When TmFe₂O₄ (space group No. 12) is calculated with r2SCAN+U, the shear modulus μ is 63.6 GPa, the Young's modulus of elasticity is 169 GPa, the transverse contraction ratio is 0.33, the ρ is 6.64 g cm⁻³, the modulus of hydrostatic compression is 167 GPa and the universal elastic anisotropy (A$_{U}$) is 0.21.
When Ca$_{2}$Pd$_{7}$GaP$_{3}$ (space group I$\bar{4}$m2) is calculated with DFT-r2SCAN, the reflection dip wavelength λ$_{dip}$ is 630 nm and the reflectance at the dip is 50 %.